Computed values

With B3LYP, we obtain for barium metatantalate (BaTa2O6) [P-31m] a net magnetic moment per f.u. of 0.00 μ_B.